DFT results

When Th2NiB10 [Pbam] is calculated with r2SCAN, the density of states at the Fermi level with spin-orbit coupling is 0.27 per eV per atom.

We ran r2SCAN on La2IrAg [Pnma] and found that its density of states at the Fermi level with spin-orbit coupling is 0.77 per eV per atom.

We ran r2SCAN on Rh2 Sn3 Zr3 [P-62m] and found that its density of states at the Fermi level with spin-orbit coupling is 0.58 per eV per atom.

We ran r2SCAN on Ba2 Ca3 Cu4 O11 Tl1 [Pmm2] and found that its density of states at the Fermi level with spin-orbit coupling is 0.15 per eV per atom.

We ran r2SCAN on Au1 Ga2 Zn5 [Cm] and found that its density of states at the Fermi level with spin-orbit coupling is 0.27 per eV per atom.

We ran r2SCAN+rVV10 on Am2 Cl8 O1 [Immm] and found that its density of states at the Fermi level with spin-orbit coupling is 0.40 per eV per atom.

When Bi1 P2 Sb1 Zr4 [P-6m2] is calculated with r2SCAN, the density of states at the Fermi level with spin-orbit coupling is 0.24 per eV per atom.

When Pt2 S1 Sc6 [P2_1/c] is calculated with r2SCAN, the density of states at the Fermi level with spin-orbit coupling is 0.84 per eV per atom and the SOC-corrected cohesive energy is 5.23 eV per atom.

When Mn1 Pd3 Sb1 [P4/mmm] is calculated with r2SCAN, the density of states at the Fermi level with spin-orbit coupling is 0.62 per eV per atom.

When Ac2 Ag1 Ni1 O6 [P2_1/c] is calculated with r2SCAN+U, the density of states at the Fermi level with spin-orbit coupling is 0.15 per eV per atom.

When Rh4 Sn1 Zn3 [P4/mmm] is calculated with r2SCAN, the density of states at the Fermi level with spin-orbit coupling is 0.30 per eV per atom.

When In3 Ta1 Zr4 [I4/mmm] is calculated with r2SCAN, the density of states at the Fermi level with spin-orbit coupling is 0.34 per eV per atom.

We ran r2SCAN on Ca8Pd2Au [Cm] and found that its density of states at the Fermi level with spin-orbit coupling is 0.62 per eV per atom.

We ran r2SCAN+rVV10 on Ag4Sn3Se8 [R-3m] and found that its density of states at the Fermi level with spin-orbit coupling is 0.21 per eV per atom.

When Hg2Cr2TaS6 [C2/m] is calculated with r2SCAN+rVV10, the density of states at the Fermi level with spin-orbit coupling is 0.38 per eV per atom.

When Hf1 Pd9 V2 [P4/mmm] is calculated with r2SCAN, the density of states at the Fermi level with spin-orbit coupling is 0.46 per eV per atom.